We ran r2SCAN+U on KPuTiO6 [P-31c, No. 163] and found that its plutonium site moment is 1.24 Bohr magnetons and its oxygen site moment is -0.08 Bohr magnetons.

We ran r2SCAN + spin-orbit coupling on ZrTiCoPd [P4mm, No. 99] and found that its spin magnetisation is 0.15 T.

We ran r²SCAN on MnPt2Sn4 [R-3m, No. 166] and found that its shear elastic modulus is 42.7 GPa, its E is 111 GPa, its Poisson's ratio is 0.30, its density is 10.1 g/cm^3, its inverse volume compressibility is 94.3 GPa and its universal anisotropy index A^U is 0.15.

When Pd6ZnBi [P4/mmm, No. 123] is calculated with r²SCAN, the interband part of Im ε(ω) at a photon energy of 3 eV is 13 and the interband part of Im ε(ω) at a photon energy of 5 eV is 5.3.

When the bismuth 4f7/2 core state in BiIn2S4 [Imma, No. 74] is calculated with HSE, the electron binding energy with the Fermi level taken as zero is 157.64 eV.

When Cu2HfSe3 [C2/m, No. 12] is calculated with r2SCAN + spin-orbit coupling (remark: The undoped crystal's own electrons and holes change the coefficient by 10 μV/K or more up to 10¹⁸ per cm³ at 600 K and up to 10¹⁹ at 900 K, and the second set's often at heavier doping and lower temperature too. Those values, of which some even have their sign reversed, hang on the gap, and on giving electrons and holes the same relaxation time. r2SCAN usually makes a gap too narrow), the thermoelectric power of the undoped crystal along its lowest-resistivity direction at 600 K is -130 μV K⁻¹, the thermoelectric power of the undoped crystal along its lowest-resistivity direction at 900 K is -148 μV K⁻¹, the thermoelectric power of the undoped crystal along its second-best conducting axis at 600 K is -405 μV K⁻¹ and the thermoelectric power of the undoped crystal along its second-best conducting axis at 900 K is -260 μV K⁻¹.

When Ga_Ni in PdNiGe [P4/nmm, No. 129] (12.5% Ga) is calculated with r²SCAN, the cell length a is 3.629 Å, the lattice parameter c is 6.285 Å, the mean distance between the dopant and its 8 nearest neighbours is 2.533 Å and the change in average atomic volume is 2.247 %.

We ran PBEsol+DMFT on Ru2Ge3 [R-3c, No. 167] (+1% biaxial strain in the (10-10) plane) and found that its largest lasting magnetic moment of any d shell in the paramagnetic regime is 0.000 Bohr magnetons and its maximum equal-time d-shell moment is 1.422 Bohr magnetons.